Computed values

At the r2SCAN+rVV10 level, Rb2MgCdAs2 (P-4m2) shows an energy spacing of the two uppermost valence bands of 0.00 eV.
According to r2SCAN+rVV10, C28H29NO5 (P1) has an energy spacing of the two uppermost valence bands of 1.04 eV.
According to r2SCAN+rVV10, CaSnSe2 (P4/nmm) has an energy spacing of the two uppermost valence bands of 0.07 eV.
At the r2SCAN level, CaNbO2N (Pmc21) shows an energy spacing of the two uppermost valence bands of 0.05 eV.
At the r2SCAN+rVV10 level, NaAgPb2Cl6 (R3) shows an energy spacing of the two uppermost valence bands of 0.00 eV.
According to r2SCAN, BiGaGeO5 (C2/c) has an energy spacing of the two uppermost valence bands of 0.29 eV.
According to r2SCAN, Sr2BiScO6 (R-3) has an energy spacing of the two uppermost valence bands of 0.03 eV.
According to r2SCAN, K3NaZr2O6 (C2/m) has an energy spacing of the two uppermost valence bands of 0.01 eV.
According to r2SCAN+rVV10, C12H11IN2O (P-1) has an energy spacing of the two uppermost valence bands of 0.09 eV.
According to r2SCAN, K3TcO5 (P3121) has an energy spacing of the two uppermost valence bands of 0.00 eV.
At the r2SCAN+rVV10 level, LiAg2BrCl2 (Cmc21) shows an energy spacing of the two uppermost valence bands of 0.01 eV.
At the r2SCAN+rVV10 level, P2Br4 (P-1) shows an energy spacing of the two uppermost valence bands of 1.30 eV.
At the r2SCAN+rVV10 level, C8H5NO8U (C2/c) shows an energy spacing of the two uppermost valence bands of 0.21 eV.
According to r2SCAN+rVV10, AuSbSe (C2/c) has an energy spacing of the two uppermost valence bands of 0.51 eV.
According to r2SCAN, Fr2SiB4O9 (C2) has an energy spacing of the two uppermost valence bands of 0.40 eV.
At the r2SCAN+rVV10 level, Sr2ZnAsP (Cmc21) shows an energy spacing of the two uppermost valence bands of 0.08 eV.